DFT results

1. Fe1 Na1 S2 (I-42d), lattice fixed to that of AgFeS<sub>2</sub>: DFT (PBEsol) total magnetic moment per atom 0.00 μ_B/atom
2. Hf1 Nb1 O4 (I4<sub>1</sub>md): r2SCAN meta-GGA total magnetic moment per atom 0.00 μ_B/atom
3. Hf1 Mo1 Os1 V3 (R3m): r2SCAN meta-GGA total magnetic moment per atom 0.00 μ_B/atom
4. FeGa2Cl6 (C2/c): r²SCAN+U+rVV10 total magnetic moment per atom 0.00 μ_B/atom
5. Hf3 P1 Se3 (I4<sub>1</sub>32): r²SCAN+rVV10 total magnetic moment per atom 0.00 μ_B/atom
6. Ag4WTe4 (P-1): r²SCAN+rVV10 total magnetic moment per atom 0.00 μ_B/atom
7. F6 Hg1 K1 Pd1 (C2): r2SCAN meta-GGA total magnetic moment per atom 0.11 μ_B/atom
8. ordered Cd<sub>0.5</sub>Zn<sub>0.5</sub>SnSb<sub>2</sub> (P3m1): r²SCAN+rVV10 total magnetic moment per atom 0.00 μ_B/atom
9. Cd3 In1 La4 (R-3m): r2SCAN meta-GGA total magnetic moment per atom 0.24 μ_B/atom
10. Al1 B1 N2 (P-4m2): HSE06 hybrid DFT total magnetic moment per atom 0.00 μ_B/atom
11. Cs2 O12 Pu3 Tl1 (C2/m): r2SCAN meta-GGA total magnetic moment per atom 0.28 μ_B/atom
12. C1 Ge2 Mn2 Sc2 (C2/m): r2SCAN meta-GGA total magnetic moment per atom 0.00 μ_B/atom
13. Fe4 Sb1 Zr1 (F-43m): r2SCAN meta-GGA total magnetic moment per atom 1.50 μ_B/atom
14. Ni1 Pd2 Sr8 (C2/m): r²SCAN+rVV10 total magnetic moment per atom 0.03 μ_B/atom
15. Ge3 Mn1 Te4 (R-3m): DFT-LDA total magnetic moment per atom 0.02 μ_B/atom
16. Al4 Fe5 W1 (P4/mmm): r2SCAN meta-GGA total magnetic moment per atom 0.00 μ_B/atom